Computed values

DFT-PBEsol run on orthorhombic CaRhSi2 (space group Cmcm) finished: logarithmic average phonon frequency ω_log = 11.3 meV, λL (clean limit) = 51 nm, superconducting coherence length in the clean limit = 116 nm, superconducting gap anisotropy on the Fermi surface = 61 %, λ⟨ω²⟩ = 272 meV²
DFT-PBEsol run on cubic InRhSn (space group F-43m) finished: logarithmic average phonon frequency ω_log = 10.7 meV, λL (clean limit) = 34 nm, superconducting coherence length in the clean limit = 798 nm, superconducting gap anisotropy on the Fermi surface = 65 %, λ⟨ω²⟩ = 90 meV²
DFT-r2SCAN run on L12 Pt3Zn (space group Pm-3m) finished: logarithmic average phonon frequency ω_log = 11.2 meV, intrinsic London penetration depth calculated with r²SCAN = 37 nm, ξ_clean (r²SCAN) = 326 nm, relative width of the superconducting gap distribution on the Fermi surface (r2SCAN functional) = 77 %, r2SCAN-calculated λ × mean-squared phonon energy = 91 meV²